Ag (space group Im-3m); PET-MAD-S 1.6 (machine-learned potential); unit-cell volume 35.10 Å³; number of atoms in the cell 2
(NH<sub>4</sub>)<sub>3</sub>(HSO<sub>4</sub>)(SO<sub>4</sub>) (space group C2); r2SCAN+rVV10; unit-cell volume (Z = 4) 880.9 Å³
AgGeSiP<sub>3</sub> (space group P1); DFT (PBEsol); unit-cell volume (6 atoms) 119.0 Å³
Nb<sub>2</sub>W (space group Cmme); DFT (r2SCAN); unit-cell volume (12 atoms) 206.4 Å³
RaBaPt (space group R3m); r2SCAN+rVV10; unit-cell volume (hexagonal axes) 411.7 Å³; number of formula units Z 3
Mo<sub>2</sub>IrNi (space group I4/mmm); DFT (PBEsol); unit-cell volume (Z = 2) 109.5 Å³; volume per atom 13.69 Å³
CaLaZnCu (space group P3m1); HSE03+SOC; unit-cell volume 108.6 Å³; number of atoms in the cell 4; volume per atom 27.15 Å³
W4Ru (space group I4/m); DFT (r2SCAN); unit-cell volume (Z = 2) 155.3 Å³
CaZrO<sub>3</sub> (space group R-3c); rigid-ion Morse (force field); unit-cell volume (hexagonal axes) 397.7 Å³; number of formula units Z 6
pyrochlore La<sub>2</sub>Hf<sub>2</sub>O<sub>7</sub> (space group Fd-3m); HSEsol; unit-cell volume (88 atoms) 1219 Å³
Bi<sub>3</sub>O<sub>4</sub>Cl (space group C2/c); MS2; unit-cell volume 597.8 Å³; number of formula units Z 4
NbMoVCrC2 (space group P4mm); DFT (PBEsol); unit-cell volume 67.65 Å³; number of formula units Z 1
Cd<sub>2</sub>SnS<sub>2</sub>Te (space group P3m1); DFT-LDA; unit-cell volume 134.4 Å³; number of formula units Z 1
AlIn<sub>3</sub>As<sub>4</sub> (space group Cm); DFT-LDA; unit-cell volume 417.6 Å³; number of formula units Z 2
FeSe (space group Cmme); rev-vdW-DF2; unit-cell volume (Z = 4) 146.7 Å³; volume per atom 18.34 Å³
Ga7Te10 (space group R32); r2SCAN+rVV10; unit-cell volume (hexagonal axes, 102 atoms) 3207 Å³; volume per atom 31.44 Å³